Compound & Space group & Theory & Result & experiment \\
\hline
AgSe2Y & P-3m1 & r²SCAN+rVV10 & theoretical density 6.21 g/cc; signed distance to the hull of all other phases (positive above) 22 meV/atom; cohesive energy (E_coh) 4.64 eV/atom & AgSe2Y (orthorhombic, AgErSe2 type, P212121): density = 5.79 g/cm³ (X-ray density) \\
stibiotantalite (O4SbTa) & - & r2SCAN meta-GGA & theoretical density 7.49 g/cc; cohesive energy (E_coh) 6.07 eV/atom & density = 7.583 g/cm³ (stibiotantalite, synthetic, calculated from X-ray cell) \\
CaCuBO3 & P21/m & r²SCAN+rVV10 & theoretical density 3.91 g/cc; signed distance to the hull of all other phases (positive above) 17 meV/atom; cohesive energy (E_coh) 5.98 eV/atom & - \\
In3SCl & R3c & r²SCAN+rVV10 & theoretical density 4.53 g/cc; signed distance to the hull of all other phases (positive above) 272 meV/atom; cohesive energy (E_coh) 2.88 eV/atom & - \\
B2 KCl & Pm-3m & r²SCAN+rVV10 & theoretical density 2.38 g/cc; signed distance to the hull of all other phases (positive above) 30 meV/atom; cohesive energy (E_coh) 3.38 eV/atom & KCl (Fm-3m): cohesive energy = 3.24 eV per atom; KCl (sylvine, Fm-3m): density = 1.98 g/cm³ \\
BNiO3 & C2/c & r²SCAN+rVV10 & theoretical density 5.08 g/cc; signed distance to the hull of all other phases (positive above) 50 meV/atom; cohesive energy (E_coh) 5.75 eV/atom; DOS at the Fermi level 0.26 per eV per atom & - \\
Ge2LiN3 & Cmc2_1 & r2SCAN meta-GGA & theoretical density 4.86 g/cc; signed distance to the hull of all other phases (positive above) -133 meV/atom; cohesive energy (E_coh) 4.40 eV/atom & - \\
Hf2Pd & I4/mmm & DFT (PBE) & theoretical density 13.08 g/cc; signed distance to the hull of all other phases (positive above) -66 meV/atom; cohesive energy (E_coh) 6.02 eV/atom; DOS at the Fermi level 0.63 per eV per atom & - \\